First-principles data

## HfNbMoIr in F-43m
r²SCAN results
unscreened plasma energy of the conduction electrons: 3.40 eV
lowest plasmon energy: 14.48 eV
solar absorptance of an opaque sample: 40 %
visible transmittance T_vis at a film thickness of 10 nm: 12 %
mean imaginary part of the interband dielectric function from 800 to 2500 nm: 36